DFT results

We ran HSE06 on Li4Cr3MoO8 in R-3m and found that its net magnetic moment is 0.00 μB per formula unit.